Calculated properties

[HSE06] Bi2O2Te [I4/mmm]: unit cell volume = 200.8 Å³, number of atoms in the cell = 10
[LDA] NbRb2CsSe3Te [Cm]: unit cell volume (Z = 2) = 566.9 Å³
[PET-OMAD-S (machine-learned potential)] fluorite-type strontium difluoride: volume of the unit cell = 190.8 Å³, number of atoms in the cell = 12, volume per atom = 15.90 Å³
[r2SCAN] Zr2ZnIn3 [Cmmm]: unit cell volume = 250.0 Å³, number of formula units Z = 2, volume per atom = 20.83 Å³
[PBEsol] AuPt4 [C2/m]: volume of the conventional unit cell = 154.0 Å³, number of formula units Z = 2
[SevenNet-l3i5 (machine-learned potential)] ZnNi3 [Pm-3m]: cell volume (Z = 1) = 45.51 Å³, volume per atom = 11.38 Å³
[rVV10] ordered GeS0.5Se0.5 [Pmc21]: unit cell volume = 188.8 Å³, number of atoms in the cell = 8
[r2SCAN+U+rVV10] TaCo2SbO6 [P21]: unit cell volume (Z = 2) = 227.8 Å³